- TiTaCo (space group Fmmm): PBEsol conventional cell volume (24 atoms) 350.3 Å³
- KSn₄S₈ (space group C2/m): r²SCAN+rVV10 conventional cell volume (52 atoms) 1289 Å³, volume per atom 24.78 Å³
- MgHgZn₂Se₄ (space group Cm): r2SCAN conventional cell volume 403.3 Å³, number of atoms in the cell 16
- BaRhIr₂Ga₄ (space group R3̄m): r2SCAN conventional cell volume (hexagonal axes, 24 atoms) 448.8 Å³